{"compound": "CdHgTe₂", "space_group": "Pbam", "method": "DFT (r2SCAN)", "cell volume V [Å³]": 561.3, "number of formula units Z": 4, "volume per atom [Å³]": 35.08}
{"compound": "EuCa₃N₂I₂", "space_group": "Pm", "method": "DFT (r2SCAN)", "cell volume V (Z = 1) [Å³]": 187.0, "volume per atom [Å³]": 23.38}
{"compound": "V₂NiTe₂O₁₀", "space_group": "P1̄", "method": "r2SCAN+U", "conventional cell volume [Å³]": 178.7, "number of formula units Z": 1, "volume per atom [Å³]": 11.91}
{"compound": "MgIrGa", "space_group": "I212121", "method": "DFT (r2SCAN)", "unit-cell volume [Å³]": 191.3, "number of atoms in the cell": 12, "volume per atom [Å³]": 15.94}
{"compound": "Zn₂V₃C", "space_group": "P4₁32", "method": "DFT (r2SCAN)", "cell volume (24 atoms) [Å³]": 285.4}
{"compound": "Nd₅AsS₄", "space_group": "I4/mmm", "method": "DFT (r2SCAN)", "unit-cell volume (Z = 2) [Å³]": 491.4}
{"compound": "ordered W₀.₅Mo₀.₅O₂", "space_group": "P6̄m2", "method": "PET-OMat-S+D3(BJ) (machine-learned potential)", "volume of the conventional unit cell (6 atoms) [Å³]": 69.36}
{"compound": "Ta₃TiCu₃O₁₁", "space_group": "Cc", "method": "r2SCAN+U", "unit cell volume [Å³]": 829.4, "number of atoms in the cell": 72}
{"compound": "Ba4CuInS6", "space_group": "P21/c", "method": "r2SCAN+rVV10", "cell volume V (Z = 4) [Å³]": 1315}
{"compound": "CdAsS₂Br", "space_group": "C2/m", "method": "DFT-LDA", "cell volume V [Å³]": 440.1, "number of atoms in the cell": 20, "volume per atom [Å³]": 22.01}
{"compound": "Pt₂Nb", "space_group": "Cmcm", "method": "SevenNet-0 (machine-learned potential)", "volume of the unit cell (Z = 4) [Å³]": 198.2}
{"compound": "Cd₂GeSiP₄", "space_group": "I4̄", "method": "DFT (r2SCAN)", "unit cell volume [Å³]": 349.4, "number of atoms in the cell": 16}
{"compound": "BST50", "space_group": "P4mm", "method": "CHGNet 0.3.0 (machine-learned potential)", "volume of the conventional unit cell (10 atoms) [Å³]": 129.1, "volume per atom [Å³]": 12.91}
{"compound": "TlLi₂PBr₆", "space_group": "R3̄", "method": "DFT (r2SCAN)", "cell volume V (hexagonal axes, Z = 3) [Å³]": 904.1}
{"compound": "tetragonal Pb₂CsBr₅", "space_group": "I4/mcm", "method": "rev-vdW-DF2", "cell volume V (32 atoms) [Å³]": 1078}
{"compound": "GaInAg₂Te₄", "space_group": "I4̄2m", "method": "DFT (PBEsol)", "volume of the conventional unit cell [Å³]": 502.3, "number of atoms in the cell": 16}
{"compound": "MoW₄", "space_group": "P1̄", "method": "vdW-DF2", "unit cell volume [Å³]": 84.89, "number of formula units Z": 1, "volume per atom [Å³]": 16.98}
{"compound": "platinum monoboride", "space_group": "I4₁/amd", "method": "hybrid DFT (HSE06)", "conventional cell volume (Z = 8) [Å³]": 172.5, "volume per atom [Å³]": 10.78}
{"compound": "WMo", "space_group": "Cmmm", "method": "PET-OMat-S (machine-learned potential)", "unit cell volume [Å³]": 63.94, "number of atoms in the cell": 4}
{"compound": "Au2Cu2InSn3", "space_group": "P3m1", "method": "DFT (PBEsol)", "unit cell volume (Z = 1) [Å³]": 161.0, "volume per atom [Å³]": 20.12}
{"compound": "Hf₂SrBaO₆", "space_group": "P4/mmm", "method": "DFT (PBEsol)", "unit cell volume (10 atoms) [Å³]": 142.1}
{"compound": "K2Fe3ZrF12", "space_group": "R-3m", "method": "PBE+U", "unit cell volume (hexagonal axes, 54 atoms) [Å³]": 958.5}
{"compound": "Mg3Zn2O5", "space_group": "C2/m", "method": "hybrid DFT (HSE06)", "conventional cell volume (20 atoms) [Å³]": 189.4}
{"compound": "Cr3C2", "space_group": "Pnma", "method": "DFT (r2SCAN)", "unit cell volume (20 atoms) [Å³]": 178.0}